Simulation summary

| Crystal | Space group | Case | Method | Result |
|---|---|---|---|---|
| trigonal SrNiCoF6 | P-31c | 300 K | r2SCAN+U | cubic forces at classical thermal displacements percent of harmonic 23; four phonon percent of heat carrying phonons scattering 11; tunnelling percent of conductivity 11 |
| Fm-3m CaF2(111)/P-3m1 ZrSe2(0001) stack | - | - | r2SCAN+rVV10 with HSE06 band edges | valence offset (film less substrate) -3.44 eV; conduction offset (film less substrate) 5.21 eV |